Compound  Symmetry  System  Theory  Remark  Result  experiment
In2Ir4EuGe4  I-42m, No. 121  -  r²SCAN  -  shear modulus G 82.3 GPa; elastic modulus 208 GPa; Poisson's ratio ν 0.27; density 11.4 g/cm³; incompressibility K 149 GPa; universal anisotropy 0.24  -
wolframite-type MoMnO4  -  -  PBEsol+DMFT at 600 K with no U on the anions, paramagnetic, at long wavelengths  -  static electronic refractive index (DFT+DMFT) 2.573  MoMnO4 (C2/m): refractive index 2.11 (mean index, strongly birefringent)
La6Ge2NS  P21/c, No. 14  -  r2SCAN+rVV10  -  ΔH_f -1.25 eV/atom  -
Au6Ge2Bi  C2/m, No. 12  -  r²SCAN  -  density of states at the Fermi level 0.35 per eV per atom  -
TiSe2  P63/mmc, No. 194  ultrathin sheet, thickness of 2 layers  TM  doubtful  work function 5.66 eV  -
TiScAs  I4/mmm, No. 139  -  r²SCAN  -  mean atomic volume 17.9 Å3/atom  -
C15H11Br2CuN2O  P-1, No. 2  -  r2SCAN+rVV10 shifted to the HSE06 gap  -  theoretical absorption onset energy minus bandgap 0.08 eV; threshold energy for direct absorption of 10 per micrometer 2.06 eV; ideal solar cell efficiency for a 0.5 μm thick absorber with direct absorption only 19.9 %  -
GaCrCo2  Fm-3m, No. 225  -  GGA-PBEsol  -  bulk resistivity at room temperature 50.0 μΩ·cm  -
BaSr2Eu2Cl10  I4/mmm  -  r2SCAN+rVV10  -  spontaneous magnetization 0.38 T  -
Zn2PbHgS3Se  Cm, No. 8  -  HSE  -  theoretical direct band gap 2.084 eV; directional harmonic mean hole mass ⟨1/m_h*⟩⁻¹ 0.505 mₑ  -
PuRbCsBr6  Cc, No. 9  -  r2SCAN+U  -  magnetization M 0.44 μ_B/atom  -
NiBaSb2  Cmcm, No. 63  -  r2SCAN+rVV10  -  ρλ product along the least favorable axis 57.4 ×10⁻¹⁶ Ω m²  -
PbCaNa2O4  P2/m, No. 10  -  r²SCAN  -  m_h at 18° to the (100) plane normal 2.4 mₑ; b-axis hole effective mass 3.0 mₑ; effective hole mass along a direction tilted 18° from the c axis 14 mₑ  -
Na3BP2  P21/c  -  r²SCAN  -  electron effective mass along b 0.72 mₑ; effective mass of conduction electrons along a direction inclined 9° to the reciprocal lattice vector a* 1.4 mₑ; electron effective mass along a direction 9° from [001] 2.4 mₑ  -
cubic PrH2  -  -  r2SCAN+D4  -  ΔH_f -0.77 eV/atom  formation enthalpy -200 kJ/mol (single crystal, 298 K)
ZrO2  Pca21  W on Zr's site  HSE  further charges may be stable  ZPL energy for hole capture by the +1 charge state 2.95 eV; reorganisation energy λ for hole capture by a centre of charge +1 0.93 eV; avg. phonon energy (h⁺ capture at q = +1) 77 meV; S (Huang–Rhys, lower bound) for h⁺ capture at q = +1 12.2; classical barrier ΔE_b for non-radiative hole capture in the +1 charge state 1.09 eV; emission peak energy for radiative hole capture in charge state +1 2.02 eV  -
Zr2Zn2In  Cmmm  (130) surface  r²SCAN  -  specific surface energy 1.66 J/m2  -
Zn2Ca  Imma, No. 74  -  r²SCAN  -  ⟨v_F²⟩^(1/2) 0.62 ×10⁶ m/s; Allen–Dynes logarithmically averaged phonon energy 12 meV; coupling-weighted RMS phonon energy 15 meV; Eliashberg function moment 2∫ω α²F(ω) dω 82 meV²; median phonon energy weighted by α²F(ω)/ω 13 meV; highest phonon energy ħω_max 26 meV  -
Hf4LiN5 (310)  I4/m, No. 87  -  r²SCAN  -  specific surface energy 1.54 J/m2  -
diamond cubic Si  -  (S_Si + C_i) complex  HSE  S_Si–C_i(0) can rearrange into a lower defect; S_Si–C_i(0) has rearranged away from the named sites; S_Si–C_i can rearrange into a lower defect  donor level (+/0) above E_v 0.16 eV; donor level (+/0) below E_c 0.98 eV  -
Zn4SeS3  P-43m  -  r²SCAN  -  elastic constant C11 102 GPa; elastic constant C12 60.8 GPa; elastic constant C44 47.5 GPa  -
TiHf2N3 (001)  I4/mmm, No. 139  -  RPBE  -  E_ad of H using RPBE -0.07 eV  -
PrBi2O4I  P4/mmm  at 600 K  r²SCAN  -  median v_g of heat-carrying phonons along the direction of lowest κ 1.7 km/s; median lifetime of the phonons responsible for heat conduction along the hardest heat-flow direction 14 ps  -
Al6MgGeP8 (021)  Pm, No. 6  -  r²SCAN  -  specific surface energy 0.89 J/m2  -